Simulation summary

Pt3TeSe3S2 (Cm, No. 8); HSE06+D3(BJ) (remark: doubtful: it includes the strain energy of another functional's geometry); energy of mixing ΔE_mix (reference states: Pt3TeS5 and Pt3TeSe5, both in space group Cm) 12.85 meV/atom